r2SCAN+rVV10 run on Ag5Sn in P-62m, No. 189 finished: volume of the unit cell = 107.2 Å³, number of atoms in the cell = 6
PBE run on HfGeSiO6 in P2 finished: unit cell volume (9 atoms) = 165.3 Å³
r²SCAN run on oxyvanite (trivanadium pentoxide) finished: unit-cell volume (32 atoms) = 323.2 Å³
r2SCAN+D4 run on C4H6O2S2 in P-1, No. 2 finished: cell volume = 296.4 Å³, number of formula units Z = 2